First-principles data

Q: What does PBE+D3(BJ) give for spinel magnesium gallate?
A: The conventional cell volume is 600.0 Å³, the number of formula units Z is 8 and the volume per atom is 10.71 Å³.

Q: What does SevenNet-0 (machine-learned potential) give for ordered Hg₀.₂Zn₀.₈Se₀.₄Te₀.₆ (space group R3m, No. 160)?
A: The cell volume V (hexagonal axes, 30 atoms) is 852.7 Å³.

Task: estimate the r2SCAN+rVV10 result for Sr₂Bi₂Se₅ (space group P3̄m1, No. 164).
Answer: unit cell volume (9 atoms) 266.9 Å³

Q: What does r2SCAN+U give for Ba₂CuIr₃O₁₂ (space group P1̄, No. 2)?
A: The volume of the conventional unit cell (18 atoms) is 233.1 Å³.

Q: What does DFT (PBEsol) give for Al2CO (space group I-42d)?
A: The cell volume V is 179.6 Å³ and the number of formula units Z is 4.

Q: What does r2SCAN meta-GGA give for In₂Ga₂N₃As (space group R3m, No. 160)?
A: The unit-cell volume (hexagonal axes) is 385.8 Å³ and the number of formula units Z is 3.

Q: What does r2SCAN meta-GGA give for Sr₂Au₃Zn₄Ga (space group P4̄m2, No. 115)?
A: The conventional cell volume (Z = 1) is 209.9 Å³.

Q: What does optB88-vdW give for ordered Rb₀.₅Li₂.₅H₂At (space group C222, No. 21)?
A: The unit cell volume (24 atoms) is 450.1 Å³.

Q: What does DFT (PBEsol) give for Ca₄RuN₄ (space group P1̄, No. 2)?
A: The unit cell volume is 266.4 Å³ and the number of atoms in the cell is 18.

Q: What does MS2 give for KBaBi (space group P6̄2m, No. 189)?
A: The cell volume is 383.7 Å³ and the number of atoms in the cell is 9.

Q: What does r2SCAN meta-GGA give for Sc4Pt7Ga6 (space group Im-3m)?
A: The volume of the conventional unit cell (34 atoms) is 558.3 Å³.

Q: What does HISS give for beta-gallium oxide?
A: The cell volume V is 206.6 Å³, the number of formula units Z is 4 and the volume per atom is 10.33 Å³.